Computed values

According to PBEsol+DMFT, Ni2CoGe (space group #216) has a Sommerfeld coefficient γ of 9.128 mJ/(mol K²). At the r2SCAN, harmonic, at constant volume level, CrO2 (space group #60) shows a constant-volume heat capacity at 298 K (r2SCAN, harmonic approximation) of 54.0 J/(mol K). According to r2SCAN+rVV10, Ca6ZrSe8 (space group Fm-3m) has a constant-volume heat capacity (Cv, 50 K) of 112 J/(mol K), a constant-volume heat capacity (Cv, 100 K) of 250 J/(mol K), a constant-volume heat capacity (Cv, 200 K) of 334 J/(mol K), a constant-volume heat capacity (Cv, 298 K) of 356 J/(mol K), a constant-volume heat capacity (Cv, 600 K) of 369 J/(mol K) and a constant-volume heat capacity (Cv, 1000 K) of 372 J/(mol K). At the r²SCAN level, Sc6PtAs2S3 (space group #12) shows an energy above the convex hull of 66 meV per atom, an atomisation energy per atom of 5.46 eV per atom, an electronic density of states at the Fermi level N(E_F) of 0.53 per eV per atom, a Sommerfeld parameter γ from the bare DOS at E_F of 14.9 mJ/(mol K²), a volumetric mass density of 5.14 g/cm³ and a SOC-corrected formation energy of -1.758 eV per atom. According to r²SCAN, RhIrPd (space group Pmmn) has an energy above the convex hull of 52 meV per atom, an atomisation energy per atom of 5.52 eV per atom, an electronic density of states at the Fermi level N(E_F) of 1.42 per eV per atom, a Sommerfeld parameter γ from the bare DOS at E_F of 10.05 mJ/(mol K²), a volumetric mass density of 15.6 g/cm³ and a SOC-corrected formation energy of 0.027 eV per atom. At the r²SCAN level, BaCaMg2Au4 (space group R-3m) shows an energy above the convex hull of 31 meV per atom, an atomisation energy per atom of 3.35 eV per atom, an electronic density of states at the Fermi level N(E_F) of 0.45 per eV per atom, a Sommerfeld parameter γ from the bare DOS at E_F of 8.48 mJ/(mol K²), a volumetric mass density of 8.55 g/cm³ and a SOC-corrected formation energy of -0.703 eV per atom. At the r²SCAN level, La5Pd2In19 (space group #123) shows an energy above the convex hull of 2 meV per atom, an atomisation energy per atom of 3.40 eV per atom, an electronic density of states at the Fermi level N(E_F) of 0.42 per eV per atom, a Sommerfeld parameter γ from the bare DOS at E_F of 25.7 mJ/(mol K²) and a volumetric mass density of 7.65 g/cm³. At the PBEsol+DMFT level, TaRh2Al5 (space group #139) (at 6 GPa) shows a Sommerfeld coefficient γ of 3.160 mJ/(mol K²).